We ran r2SCAN+rVV10 with the gap of HSE06, with independent particles on chalcopyrite AgAlSe$_2$ (gap: HSE06, wavelength: 193, period: 100, width: 30, height: 300) and found that its film's refractive index n at 193 nm is 2.40 and its film's extinction coefficient k at 193 nm is 1.55.
We ran r2SCAN with the gap of HSE06, with independent particles on BaPbLuTaO$_6$ [#146] (gap: HSE06, wavelength: 193, period: 100, width: 30, height: 150) and found that its film's refractive index n at 193 nm is 2.90 and its film's extinction coefficient k at 193 nm is 1.12.
We ran r2SCAN with the gap of G₀W₀@r2SCAN, with independent particles on LiCaMgSiN3 [C2/m] (gap: G0W0, wavelength: 193, period: 100, width: 30, height: 150) and found that its film's refractive index n at 193 nm is 2.73 and its film's extinction coefficient k at 193 nm is 0.52.